DFT results

compound & symmetry & method & remark & net magnetic moment [μB/formula unit] \\
\hline
lanthanum copper manganese sulfide La$_{4}$Cu$_{6}$MnS$_{10}$ & P$\bar{1}$, triclinic & r2SCAN & - & 5.00 \\
TiSiP$_{2}$TeO$_{12}$ & P$\bar{1}$, triclinic & r2SCAN+U+rVV10 & - & 0.00 \\
zirconium manganese gallium silicide ZrMn$_{6}$GaSi$_{5}$ & P$\bar{6}$m2, hexagonal & HSE12s & other calculations of this phase find no net moment & 22.97 \\
MgNi3O6 & P-1 & r2SCAN & - & 0.00 \\
Sr-Cr-Ga compound SrCr$_{3}$Ga$_{5}$ & P3m1, trigonal & r2SCAN & - & 0.02 \\
barium vanadium oxide Ba$_{2}$VO$_{4}$ & P2$_{1}$/c, monoclinic & r2SCAN+U & - & 0.00 \\
Cr-Pb compound Cr$_{5}$Pb & Cmmm, orthorhombic & BEEF-vdW & doubtful; another spin order may be lower & 2.03 \\
Cd$_{2}$Mn$_{2}$SeTe$_{3}$ & P3m1, trigonal & r2SCAN & another spin order may be lower & 10.00 \\
KPO$_{3}$ & Cmc2$_{1}$, orthorhombic & r2SCAN+rVV10 & - & 0.00 \\
strontium iridium germanide SrIr$_{2}$Ge$_{2}$ & I4/mmm, tetragonal & r2SCAN & - & 0.00 \\
calcium aluminum sulfide CaAl$_{2}$S$_{4}$ & Fddd, orthorhombic & HSE06 & - & 0.00 \\
ZnSiO$_{3}$ & Pbca, orthorhombic & r2SCAN & - & 0.00 \\